First-principles data

Formula & Space group & System & Theory & Remark & Result \\
\hline
wurtzite BeO & P63mc & Cl on O's site & HSE06 hybrid DFT & further charges may be stable & transition level above valence band (+1/-1) 8.32 eV; transition level below conduction band (+1/-1) 1.25 eV \\
Sr$_2$P$_2$S$_6$ & P2$_1$/c & N$_{\mathrm{S}}$ center, Wyckoff 4e, x = 0.09, y = 0.2, z = 0.94 & HSE06 hybrid DFT & - & transition level above valence band (+1/0) 0.79 eV; transition level below conduction band (+1/0) 3.48 eV; transition level above valence band (0/-1) 1.23 eV; transition level below conduction band (0/-1) 3.04 eV \\
CaBi2Ta2O9 & Cmc21 & O vacancy, site 4a at 0 0.33 0.43 & DD-RSH-CAM & further charges may be stable & transition level above valence band (+2/+1) 4.25 eV; transition level below conduction band (+2/+1) 0.75 eV; transition level above valence band (+1/0) 4.57 eV; transition level below conduction band (+1/0) 0.43 eV \\
β-silicon nitride & - & V$_{\mathrm{Si}}$–O$_{\mathrm{i}}$ & HSE06 hybrid DFT & v_Si–O_i(+2) can rearrange into a lower defect; v_Si–O_i can rearrange into a lower defect & transition level above valence band (+3/+2) 0.18 eV; transition level below conduction band (+3/+2) 5.59 eV \\
AlGaInSb$_3$ & Imm2 & V$_{\mathrm{Sb}}$ center, at (0, 0.5, 0.91) on the 2b Wyckoff position & r²SCAN+rVV10 with HSE06 band edges & further charges may be stable & transition level above valence band (+1/-1) 0.30 eV; transition level below conduction band (+1/-1) 0.65 eV; transition level above valence band (-1/-2) 0.74 eV; transition level below conduction band (-1/-2) 0.21 eV \\
sarabauite CaSb$_{10}$O$_{10}$S$_6$ & - & Te$_{\mathrm{Sb}}$ center, Wyck. 8f, x/a = 0.23, y/b = 0.41, z/c = 0.13 & HSE06 hybrid DFT & The perfect crystal gains by a distortion that a defect or a carrier set off in another calculation, so it is probably unstable at 0 K, and these numbers are for the undistorted form & transition level above valence band (+1/-1) 1.21 eV; transition level below conduction band (+1/-1) 1.29 eV \\
AlTlGeS$_3$ & P2$_1$/m & S$_{\mathrm{Al}}$ center & HSE06 hybrid DFT & - & transition level above valence band (0/-1) 0.01 eV; transition level below conduction band (0/-1) 1.10 eV \\
WMg$_3$N$_4$ & Pmn2$_1$ & V$_{\mathrm{W}}$ center & r²SCAN with HSE06 band edges & further charges may be stable & transition level above valence band (-4/-5) 4.50 eV; transition level below conduction band (-4/-5) 0.33 eV \\